Formula	Theory	Result
hexagonal NbSi2(0001)/hexagonal K3As(0001) interface	r2SCAN+rVV10	shortest distance across 2.52 Å; interface dipole 2.80 eV
Pmmn TaNi3(010) on P4/nmm LaOF(100)	r2SCAN+rVV10	shortest distance across 1.94 Å; interface dipole 2.51 eV
fluorite-type NiSi2(111)/hexagonal BN(0001) interface	r2SCAN+rVV10	shortest distance across 3.49 Å; interface dipole 0.45 eV
SiO2(001) (I-42d)/cubic AgSbF6(100) interface	r2SCAN+rVV10	shortest distance across 1.59 Å
cubic NiAl(110)/monoclinic Nb2O5(001) interface	r2SCAN+rVV10	shortest distance across 1.80 Å; interface dipole -0.17 eV
post-perovskite CaPtO3(110)/monoclinic InTaO4(110) interface	r2SCAN+rVV10	shortest distance across 1.98 Å
chalcopyrite MgGeP2(001)/tetragonal SnO(001) interface	r2SCAN+rVV10	shortest distance across 2.40 Å
P-4m2 AlGaAs2(001) [zincblende (100)] on I4/mcm AgAuF4(100)	r2SCAN+rVV10	shortest distance across 1.79 Å; interface dipole -1.30 eV
P63/mmc AuSn(10-10) on Fm-3m CaS(100)	r2SCAN+rVV10	shortest distance across 2.88 Å; interface dipole 1.11 eV
β-Mo2N(001)/tetragonal Ba2CaWO6(110) interface	r2SCAN+rVV10	shortest distance across 2.08 Å; interface dipole 0.551 eV
Cmcm TaB(001) on Fd-3m C(111)	r2SCAN+rVV10	shortest distance across 1.73 Å
SiO2(100) (I-42d)/spinel MgSc2S4(100) interface	r2SCAN+rVV10	shortest distance across 1.82 Å
cubic NdB6(111)/α-AlAsO4(0001) interface	r2SCAN+rVV10	shortest distance across 1.54 Å; interface dipole 0.33 eV
fcc Al(100)/orthorhombic GaO2H(100) interface	r2SCAN+rVV10	shortest distance across 1.77 Å; interface dipole 0.468 eV
tetragonal Ta4N5(001)/orthorhombic TiP2S6(110) interface	r2SCAN+rVV10	shortest distance across 2.50 Å; interface dipole -2.37 eV
R-3m MoB2(10-14) on Fdd2 Ba3P4(010)	r2SCAN+rVV10	shortest distance across 1.98 Å; interface dipole 2.26 eV
P-3m1 PtSe2(0001) on I41/amd NbBO4(100)	r2SCAN+rVV10	shortest distance across 3.08 Å; interface dipole -0.10 eV
orthorhombic BaPd(010)/cubic Si(110) interface	r2SCAN+rVV10	shortest distance across 2.32 Å; interface dipole -2.92 eV
cubic Ir(100)/orthorhombic SrHfO3(101) interface	r2SCAN+rVV10	shortest distance across 2.09 Å; interface dipole 1.65 eV
tetragonal TaAs(101)/triclinic Fe3Al2Si3(001) interface	r2SCAN+rVV10	shortest distance across 2.24 Å; interface dipole 0.13 eV
monoclinic CuAl(001)/tetragonal Sr2ZnN2(001) interface	r2SCAN+rVV10	shortest distance across 1.83 Å; interface dipole 3.08 eV
fcc Pd(110)/orthorhombic LaYO3(100) interface	r2SCAN+rVV10	shortest distance across 2.05 Å; interface dipole 1.00 eV
tetragonal TaAs(001)/tetragonal Nb21S8(100) interface	r2SCAN+rVV10	shortest distance across 2.50 Å
Pnma Ru2Si(100) on R3m BaTiO3(11-20)	r2SCAN+rVV10	shortest distance across 1.92 Å; interface dipole 0.60 eV